First-principles data

At the BLYP level, cubic perovskite BaZrO₃ shows a unit-cell volume of 78.41 Å³ and a number of atoms in the cell of 5.

At the MACE-MPA-0 (machine-learned potential) level, Cd₃S₂Se [Cm] shows a unit-cell volume (Z = 4) of 661.6 Å³.

At the DFT (r2SCAN) level, CsCl-type IrGa [Pm-3m] shows a unit-cell volume of 27.72 Å³ and a number of formula units Z of 1.

According to r²SCAN+U, Mg₃MnO₄ [C2/m] has a unit-cell volume (16 atoms) of 155.8 Å³ and a volume per atom of 9.740 Å³.

At the DFT (r2SCAN) level, LuMgPb [I4/mmm] shows a unit-cell volume of 302.0 Å³, a number of formula units Z of 4 and a volume per atom of 25.17 Å³.

At the r²SCAN+D4 level, GaOI [Pca2₁] shows a unit-cell volume of 288.6 Å³ and a number of atoms in the cell of 12.

According to PW91, CdAg2Ge [Fm-3m] has a unit-cell volume (16 atoms) of 306.9 Å³.

According to MACE-MPA-0 (machine-learned potential), Fe₆PtPd [Cm] has a unit-cell volume of 625.9 Å³ and a number of formula units Z of 6.

At the PET-MAD-S 1.6 (machine-learned potential) level, La₄PtSeS₂ [P2/m] shows a unit-cell volume of 215.2 Å³, a number of atoms in the cell of 8 and a volume per atom of 26.90 Å³.

According to DFT (r2SCAN), CaThO₃ [Pnma] has a unit-cell volume (20 atoms) of 315.6 Å³.

At the PET-MAD-S 1.6 (machine-learned potential) level, GaAlIn₂As₄ [P2/m] shows a unit-cell volume of 172.0 Å³ and a number of formula units Z of 1.

At the DFT-PBE level, VZrCN [R3m] shows a unit-cell volume (hexagonal axes) of 128.5 Å³ and a number of atoms in the cell of 12.

At the DFT-PBEsol level, Ni11S24 [P2/m] shows a unit-cell volume of 515.2 Å³ and a number of atoms in the cell of 35.

According to DFT (r2SCAN), PtGeAs [F-43m] has a unit-cell volume of 223.5 Å³ and a number of atoms in the cell of 12.

According to DFT (r2SCAN), La₃BiS₆ [P2₁/m] has a unit-cell volume of 497.6 Å³ and a number of formula units Z of 2.

According to DFT (r2SCAN), Cr₂NiRh [P4/mmm] has a unit-cell volume (4 atoms) of 50.40 Å³ and a volume per atom of 12.60 Å³.

According to DFT (r2SCAN), Ba3Al2O5Te [P213] has a unit-cell volume (44 atoms) of 953.9 Å³.

According to DFT (r2SCAN), In₄Co [I4/mmm] has a unit-cell volume of 218.3 Å³ and a number of formula units Z of 2.

At the DFT-PBEsol level, Hf₆ZrTiN₂ [Fm-3m] shows a unit-cell volume of 698.7 Å³, a number of formula units Z of 4 and a volume per atom of 17.47 Å³.

At the r²SCAN+rVV10 level, colquiriite LiCaAlF₆ shows a unit-cell volume (Z = 2) of 205.2 Å³ and a volume per atom of 11.40 Å³.

At the DFT (r2SCAN) level, ZrSi2-type HfGe₂ shows a unit-cell volume of 213.5 Å³, a number of atoms in the cell of 12 and a volume per atom of 17.79 Å³.

According to DFT-PBE, La₂MgNiO₆ [P2₁/c] has a unit-cell volume of 235.4 Å³ and a number of atoms in the cell of 20.

At the r²SCAN+D3(BJ)-ATM level, CsRbAuP [P2₁/m] shows a unit-cell volume (8 atoms) of 259.6 Å³ and a volume per atom of 32.46 Å³.

At the SevenNet-0 (machine-learned potential) level, ZrAuRh [I4mm] shows a unit-cell volume (6 atoms) of 108.1 Å³ and a volume per atom of 18.02 Å³.

According to r²SCAN+U, LiCr₂TiO₆ [P1] has a unit-cell volume of 96.40 Å³ and a number of atoms in the cell of 10.

At the DFT (r2SCAN) level, La₈Zn₂Ga [C2/m] shows a unit-cell volume of 679.1 Å³ and a number of formula units Z of 2.

At the DFT (r2SCAN) level, Ir₃PtSi₄ [Pm] shows a unit-cell volume of 115.4 Å³ and a number of formula units Z of 1.

At the DFT (r2SCAN) level, Si3As4 [P63/m] shows a unit-cell volume (14 atoms) of 346.8 Å³ and a volume per atom of 24.77 Å³.

According to DFT-PBE, BeMg₃O₄ [Cm] has a unit-cell volume of 172.9 Å³ and a number of atoms in the cell of 16.

According to MACE-MPA-0 (machine-learned potential), Y₂Re₄Si₂BC [C2/m] has a unit-cell volume (Z = 2) of 319.9 Å³.

According to DFT (r2SCAN), Ti₂TcSi₆ [I4/mmm] has a unit-cell volume (Z = 2) of 243.2 Å³.

According to hybrid DFT (HSE06), Sr₂CuO₂Cl₂ [I4/mmm] has a unit-cell volume (Z = 2) of 251.2 Å³.